Computed values

- Pd₄Au₄Cd(301) surface (space group I4/mmm): r²SCAN vacuum work function 5.04 eV
- Ti6CSb2 (space group Fm-3m), (111) surface, 9.6 Å film: HSE06 vacuum work function 4.02 eV